DFT results

Sn8Si(SCN)7NSF8 (space group Cm, monoclinic) by HSE06+D3 => formation energy per atom -0.6 eV per atom
GaSiP3 (space group Pnma) by r²SCAN => shear modulus 56.0 GPa, Young's modulus of elasticity 136 GPa, Poisson ratio (ν) 0.22, calculated density 3.47 g/cc, bulk modulus under hydrostatic loading 77.1 GPa, elastic anisotropy index Aᵁ 0.38
InNb6Te3Se5 (space group P-6, hexagonal) by r²SCAN => total DOS at the Fermi energy calculated with SOC 0.29 per eV per atom
Mg5RhAu2In2 (space group P4/mbm, tetragonal) by r²SCAN => ⟨ε_2^inter⟩ (800–2500 nm) 55
YCuHfS4 (space group Imma, orthorhombic) by r²SCAN => shear modulus 36.0 GPa, Young's modulus of elasticity 92.9 GPa, Poisson ratio (ν) 0.29, calculated density 5.06 g/cc, bulk modulus under hydrostatic loading 74.2 GPa, elastic anisotropy index Aᵁ 0.23
Li9V5Si2O16 (space group P-1) by r2SCAN+U => bulk modulus B 129 GPa
CdHg2In3Sb3S3 (space group Cm, monoclinic) by AM05 => formation energy per atom -0.2 eV per atom
cubic BeSe (110)/hexagonal MoTe2 (0001) stack, fit 2 by r2SCAN+rVV10 => separation work 0.227 J/m², shortest interatomic distance across the interface 3.65 Å, interface dipole (ID) -0.0510 eV
Sc6Pt5In (space group Cmmm, orthorhombic) by r²SCAN => shear modulus 35.5 GPa, Young's modulus of elasticity 97.6 GPa, Poisson ratio (ν) 0.37, calculated density 10.2 g/cc, bulk modulus under hydrostatic loading 130 GPa, elastic anisotropy index Aᵁ 0.54
Ca2Ir3Ga (space group R-3m, rhombohedral) by r²SCAN => color coordinate L* 84, CIELAB a* -3, CIELAB yellow-blue coordinate b* 2, metric chroma C*_ab 4
1T-NbSe2, external pressure of 8 GPa by GFN1-xTB (tight binding) => minimum optical phonon frequency ω_min at the Γ point (imaginary modes negative) 134.8 cm⁻¹
Ti2Ni2GaBi (space group I-42d, tetragonal) by r²SCAN => average phonon frequency of the Ti atoms 224 cm⁻¹, average phonon frequency of the Ni atoms 209 cm⁻¹, average phonon frequency of the Ga atoms 172 cm⁻¹, average phonon frequency of the Bi atoms 116 cm⁻¹
GdPdHg (space group P-62m, hexagonal) by r²SCAN => electronic density of states at the Fermi level N(E_F) 0.63 per eV per atom
Sr2PtZn2 (space group C2/m, monoclinic) by r²SCAN => color coordinate L* 78, CIELAB a* 2, CIELAB yellow-blue coordinate b* 7, metric chroma C*_ab 7
RaAgF4 (space group I4/mcm) by r²SCAN => atomic volume 19 Å3/atom
SrZnSi (space group P63/mmc, hexagonal), mobile holes (h⁺) by r2SCAN+SOC (remark: The undoped crystal's own electrons and holes change the coefficient by 10 μV/K or more up to 10²⁰ per cm³ at 300 K, up to 10²⁰ at 600 K and up to 10²¹ at 900 K, and the second set's often at heavier doping and lower temperature too. Those values, of which some even have their sign reversed, hang on the overlap, and on giving electrons and holes the same relaxation time. r2SCAN can close a real gap. HSE06 gives these bands no gap) => 600 K Seebeck coefficient when doped to 1e+18 carriers per cubic centimeter -11 μV/K, 600 K Seebeck coefficient when doped to 1e+21 carriers per cubic centimeter 26 μV/K